First-principles data

With DFT (r2SCAN), we obtain for Ti6NiS2 (P-62m) a volume of the unit cell (9 atoms) of 130.0 Å³.

With r2SCAN+rVV10, we obtain for PtSn3O3(O2) (Pc) a volume of the unit cell of 259.4 Å³ and a number of formula units Z of 2.

With DFT (PBEsol), we obtain for Si3Ge (Cc) a volume of the unit cell of 299.3 Å³ and a number of formula units Z of 4.

With r2SCAN+rVV10, we obtain for tin(II) sulfide (SnS) (P213) a volume of the unit cell (Z = 4) of 212.3 Å³.

With DFT (PBEsol), we obtain for Ta3Ru4Zn (R-3m) a volume of the unit cell (hexagonal axes) of 356.9 Å³ and a number of formula units Z of 3.

Calculations on TaNbP2 (Imm2) with DFT (PBE) yield a volume of the unit cell of 127.4 Å³, a number of atoms in the cell of 8 and a volume per atom of 15.93 Å³.

Calculations on NiGeO2 (C2/m) with r2SCAN+U yield a volume of the unit cell (Z = 4) of 182.4 Å³.

Calculations on Cs2TiS4 (C2/c) with r2SCAN+rVV10 yield a volume of the unit cell of 795.8 Å³, a number of atoms in the cell of 28 and a volume per atom of 28.42 Å³.

Calculations on FrTh2As3 (P-6m2) with r2SCAN+rVV10 yield a volume of the unit cell of 200.3 Å³, a number of formula units Z of 1 and a volume per atom of 33.39 Å³.

Calculations on Ru3Nb5O16 (P-421m) with DFT (r2SCAN) yield a volume of the unit cell (48 atoms) of 544.3 Å³ and a volume per atom of 11.34 Å³.

Calculations on Ca4Au4AsP3 (Imm2) with optB88-vdW yield a volume of the unit cell of 520.9 Å³ and a number of formula units Z of 2.

Calculations on B4P2O11 (C2) with DFT (r2SCAN) yield a volume of the unit cell of 507.6 Å³, a number of formula units Z of 2 and a volume per atom of 14.93 Å³.

With MACE-MPA-0 (machine-learned potential), we obtain for Ta2NbAl6 (C222) a volume of the unit cell of 300.5 Å³ and a number of formula units Z of 2.

Calculations on alpha-elemental tin with GFN1-xTB (tight binding) yield a volume of the unit cell of 275.4 Å³ and a number of atoms in the cell of 8.

With r2SCAN+D3(BJ), we obtain for WPtSe2Te2 (P3m1) a volume of the unit cell of 140.2 Å³ and a number of atoms in the cell of 6.

With r2SCAN+rVV10, we obtain for Cs3CdTe3 (C2/m) a volume of the unit cell of 1228 Å³ and a number of atoms in the cell of 28.